Simulation summary

Task: estimate the r2SCAN+U result for CoO2 (Ima2).
Answer: cell volume V 235.7 Å³ and number of formula units Z 4